First-principles data

## Mg2NiGa (space group F-43m)
r2SCAN results
total magnetic moment: 0.00 μB per formula unit

## ScVNi2Ge2 (space group P-4m2)
r2SCAN results
net magnetic moment: 0.00 μB/formula unit